compound	space group	functional	unit cell volume (40 atoms) [Å³]
clinopyroxene magnesium metagermanate	C2/c	rigid-ion Morse (force field)	464.3